First-principles data

Task: estimate the r2SCAN+rVV10 result for Rb₂ZrSe₃ in #63.
Answer: density 4.07 g/cm³ and cohesive energy 4.21 eV/atom

Q: What does DFT (r2SCAN) give for Mg2PdPt in I4/mmm?
A: The density is 9.35 g/cm³, the energy above competing phases is -9 meV/atom, the cohesive energy is 4.13 eV/atom and the states at Fermi level is 0.23 per eV per atom.